DFT results

compound, symmetry, functional, formation energy from the elements [eV per atom]
Y3Mg4Rh4, Immm, DFT (r2SCAN), -0.56